monoclinic LiCrO$_{2}$ (P2/c, #13) by HSE06 → total magnetic moment 0.00 μB/formula unit
orthorhombic Ca$_{2}$ZrO$_{4}$ (Pbam, #55) by r²SCAN → total magnetic moment 0.00 μB/formula unit
monoclinic Mo$_{2}$F$_{5}$ (C2/c, #15) by PBE (remark: not the ground state; doubtful: the run may have ended in a false, metastable or unconverged electronic or spin state) → total magnetic moment 1.00 μB/formula unit
tetragonal CsRbZrI$_{6}$ (P$\bar{4}$n2, #118) by r2SCAN+rVV10 → total magnetic moment 0.00 μB/formula unit
orthorhombic Rh$_{2}$VGa (Pmmn, #59) by r²SCAN → total magnetic moment 0.00 μB/formula unit
monoclinic Ca$_{3}$TeSe$_{2}$ (P2$_{1}$/m, #11) by r²SCAN → total magnetic moment 0.00 μB/formula unit
S2 Se2 V1 W1 (P-6m2) by LDA → total magnetic moment 0.01 μB/formula unit
rhombohedral Ti$_{4}$VAl$_{2}$B$_{3}$ (R$\bar{3}$m, #166) by PBE → total magnetic moment 0.00 μB/formula unit
rhombohedral KZr$_{3}$P$_{2}$S$_{2}$ (R$\bar{3}$m, #166) by r²SCAN → total magnetic moment 0.00 μB/formula unit
triclinic AgMgBr$_{4}$ (P$\bar{1}$, #2) by r2SCAN+rVV10 → total magnetic moment 0.00 μB/formula unit
trigonal Ge$_{3}$TeSe$_{2}$ (P3m1, #156) by r2SCAN+D4 → total magnetic moment 0.00 μB/formula unit
monoclinic Bi$_{9}$O$_{8}$Te$_{3}$ (C2/m, #12) by r²SCAN → total magnetic moment 0.00 μB/formula unit
cubic Ni$_{6}$PtSb (Fm$\bar{3}$m, #225) by r²SCAN → total magnetic moment 3.69 μB/formula unit
Mg3NiO4 (Pm-3m) by HSE06 → total magnetic moment 0.00 μB/formula unit
orthorhombic ZrCo$_{2}$Si$_{4}$ (Cmcm, #63) by PBE → total magnetic moment 0.00 μB/formula unit
Sr2CaP2 (Cmc21) by r2SCAN+rVV10 → total magnetic moment 0.00 μB/formula unit
trigonal MnPdSeO$_{6}$ (P$\bar{3}$1c, #163) by r2SCAN+U → total magnetic moment 0.00 μB/formula unit
cubic Sr$_{2}$AuSb (Fm$\bar{3}$m, #225) by r2SCANh → total magnetic moment 0.00 μB/formula unit
orthorhombic Ba2SiO4 (Pnma) by r²SCAN → total magnetic moment 0.00 μB/formula unit
V2Ni3Ru (Cmmm) by r²SCAN → total magnetic moment 0.00 μB/formula unit
orthorhombic AlMo$_{3}$O$_{6}$ (Pna2$_{1}$, #33) by r²SCAN → total magnetic moment 0.00 μB/formula unit
orthorhombic CdMnTe$_{2}$ (Pmm2, #25) by PBEsol (remark: not the ground state) → total magnetic moment 5.00 μB/formula unit
monoclinic Li$_{2}$Sc$_{3}$O$_{5}$ (C2/m, #12) by PBEsol → total magnetic moment 0.00 μB/formula unit
tetragonal BaSr$_{2}$SiO$_{5}$ (I4/mcm, #140) by r²SCAN → total magnetic moment 0.00 μB/formula unit
monoclinic Ni$_{5}$Al$_{6}$O$_{14}$ (C2/m, #12) by r²SCAN → total magnetic moment 0.00 μB/formula unit
B2 CoFe (Pm$\bar{3}$m, #221) by PBE → total magnetic moment 4.52 μB/formula unit
rhombohedral Mn$_{3}$TeO$_{6}$ (R$\bar{3}$, #148) by PBE (remark: not the ground state) → total magnetic moment 14.98 μB/formula unit
Sr2Ni2CoFeN4 (P-1) by r²SCAN → total magnetic moment 0.00 μB/formula unit
monoclinic CrF$_{2}$ (P2$_{1}$/c, #14) by PBE0 (remark: in its own antiferromagnetic order) → total magnetic moment 0.00 μB/formula unit
orthorhombic Ga$_{2}$SiTe$_{5}$ (Cmc2$_{1}$, #36) by r2SCAN+rVV10 → total magnetic moment 0.00 μB/formula unit
double perovskite La$_{2}$FeCoO$_{6}$ (R$\bar{3}$, #148) by PBEsol → total magnetic moment 5.0 μB/formula unit
tetragonal Pd$_{6}$O$_{3}$BrCl$_{5}$ (I$\bar{4}$m2, #119) by r²SCAN → total magnetic moment 0.00 μB/formula unit